DFT results

When NaAg2PuCl6 in R-3 is calculated with r2SCAN+rVV10, the distance to the next valence band of its spin is 0.15 eV and the distance to the valence top of the other spin is 1.32 eV.

We ran r2SCAN+rVV10 on Rb2TcCl6 in Fm-3m and found that its distance to the next valence band of its spin is 0.14 eV.

When K2MnNp2Se6 in C2/m is calculated with r2SCAN+rVV10, the distance to the next valence band of its spin is 0.01 eV.

We ran r2SCAN+rVV10 on MnAs2S4 in C2/m and found that its distance to the next valence band of its spin is 0.00 eV.

When La3NiGaS7 in P63 is calculated with DFT (r2SCAN), the distance to the next valence band of its spin is 0.00 eV.

When Bi2MnF8 in C2/m is calculated with r2SCAN+U, the distance to the next valence band of its spin is 0.26 eV.

We ran r2SCAN+rVV10 on SbCNS3F6 in P-1 and found that its distance to the next valence band of its spin is 0.01 eV.

We ran DFT (r2SCAN) on BaNd2MnS5 in I4/mcm and found that its distance to the next valence band of its spin is 0.00 eV.

When Cr3B7O13Cl in F-43c is calculated with r2SCAN+U, the distance to the next valence band of its spin is 0.00 eV.

We ran DFT (r2SCAN) on Tl2Cu3PdF12 in C2 and found that its distance to the next valence band of its spin is 0.00 eV.

When AgNb2O6 in P21/c is calculated with DFT (r2SCAN), the distance to the next valence band of its spin is 0.00 eV.

When VBr2·2H2O in C2/m is calculated with r2SCAN+U+rVV10, the distance to the next valence band of its spin is 0.19 eV.